Simulation summary

Crystal; Space group; Functional; Result
tetragonal SrMgO2 (strontium magnesium oxide); P4/nmm, no. 129; MACE-MPA-0 (machine-learned potential); unit cell volume (8 atoms) 114.0 Å³
BaCu2SiS4; I-42m; r2SCAN; "unit cell volume 332.5 Å³; number of formula units Z 2; volume per atom 20.78 Å³"
HgZn3Se4; P-43m; PBEsol; "unit cell volume 190.7 Å³; number of atoms in the cell 8; volume per atom 23.84 Å³"
monoclinic FeZrCl6 (iron zirconium chloride); C2/c, no. 15; r²SCAN+U+rVV10; unit cell volume (32 atoms) 800.6 Å³
hexagonal NiTa3N2 (nickel tantalum nitride); P-6m2, no. 187; PBEsol; unit cell volume (Z = 1) 72.60 Å³
monoclinic C5H5BrIN; P21/m, no. 11; r²SCAN+D3(BJ); "unit cell volume 375.7 Å³; number of formula units Z 2"
trigonal Ni4Ta2O9 (nickel tantalum oxide); P-3c1, no. 165; r²SCAN+U; unit cell volume (30 atoms) 318.0 Å³
Ti3Fe2In; P4/mmm; HSE06; "unit cell volume 88.64 Å³; number of atoms in the cell 6"